Within r2SCAN, orthorhombic Zr7Ni10 intermetallic in Cmce is found to have a unscreened plasma energy of free electrons of 1.88 eV, a lowest plasmon of 15.55 eV, a plasmonic quality −ε1/ε2 at 633 nm of 0.05, a sunlight absorbed by an opaque piece of 40 %, a daylight through a 10 nm film of 23 % and a width of hyperbolic range of 0.00 eV.